First-principles data

| Crystal | Symmetry | Method | Result |
|---|---|---|---|
| KLaSn2O6 | P4/mmm | PBEsol | volume of the conventional unit cell (10 atoms) 134.0 Å³ |
| Cu₅Au | P-62m, No. 189 | PBEsol | unit cell volume (6 atoms) 74.23 Å³; volume per atom 12.37 Å³ |
| Zr₆FeBr₁₂ | R-3, No. 148 | r2SCAN+rVV10 | unit cell volume (hexagonal axes) 1560 Å³; number of atoms in the cell 57; volume per atom 27.37 Å³ |
| Ba5Ga2Se8 | Cmce | r2SCAN+rVV10 | volume of the unit cell 3586 Å³; number of atoms in the cell 120 |
| CoUPbBaO₆ | F-43m, No. 216 | r²SCAN | volume of the conventional unit cell 567.2 Å³; number of atoms in the cell 40 |
| rock-salt YS | Fm-3m | r2SCAN+D4 | unit-cell volume (8 atoms) 167.2 Å³ |
| CsRb3Ir2Cl2Br10 | Pmm2 | r²SCAN | unit cell volume (18 atoms) 573.1 Å³ |
| Rb2TiF6 | P-3m1 | LDA | cell volume 131.5 Å³; number of atoms in the cell 9; volume per atom 14.61 Å³ |
| K2Na2Mg3ZnP4 | Fmm2 | PET-MAD-S 1.6 (machine-learned potential) | unit cell volume (48 atoms) 1087 Å³ |
| luzonite-type GaIn₃As₄ | P-43m, No. 215 | PET-OMat-S (machine-learned potential) | unit-cell volume 225.1 Å³; number of formula units Z 1; volume per atom 28.14 Å³ |
| MoCo2 | Fd-3m | PET-OMat-S (machine-learned potential) | unit-cell volume 287.4 Å³; number of atoms in the cell 24; volume per atom 11.97 Å³ |
| AlIn₂Y₂N₅ | Imm2, No. 44 | PBE | unit cell volume (Z = 2) 259.0 Å³ |
| Rh₂Li₃ | P6₃/mmc, No. 194 | r²SCAN | unit cell volume 138.9 Å³; number of atoms in the cell 10 |
| InGe₂P | Pmn2₁, No. 31 | r2SCAN+rVV10 | unit cell volume 192.2 Å³; number of atoms in the cell 8 |
| Pb₂Hg₂Mn | Fmmm, No. 69 | vdW-DF-C09 | volume of the conventional unit cell 500.2 Å³; number of formula units Z 4; volume per atom 25.01 Å³ |
| Hf2Co2Sn | P4/mbm | r²SCAN | volume of the conventional unit cell (Z = 2) 169.3 Å³ |